1. Ca2Ta2O7 (C2/m), N on O's site, site 2c at 0 0 0.5: r2SCAN with HSE06 band edges (remark: further charges may be stable) (3+/2+) level's depth below the conduction band minimum 6.17 eV, (2+/0) level relative to the valence band maximum 1.65 eV, (2+/0) level's depth below the conduction band minimum 4.60 eV, (0/−) level relative to the valence band maximum 2.30 eV, (0/−) level's depth below the conduction band minimum 3.95 eV
2. Ag6O20Te4W3 (No. 15), Mn_Te center, 8f site at (0.08, 0.36, 0.04): r2SCAN with HSE06 band edges (0/−) level's depth below the conduction band minimum 2.15 eV, (−/2−) level relative to the valence band maximum 2.84 eV, (−/2−) level's depth below the conduction band minimum 1.05 eV